DFT results

We ran DFT (r2SCAN) on amorphous MoWNiSi (atomic ratio Mo:W:Ni:Si = 38:18:13:31) (remark: a learned potential made the glass; this method failed its lab check) and found that its overall thermal conductivity λ at 300 K is 4.61 W/(m K), its electronic thermal conductivity κe at T = 300 K is 4.05 W/(m K) and its vibrational contribution to the thermal conductivity at 300 K is 0.57 W/(m K).